Simulation summary

compound; symmetry; method; remark; top zone-centre optical mode [1/cm]
Ta5Fe; P4/mmm; EAM (force field); without LO-TO splitting; 198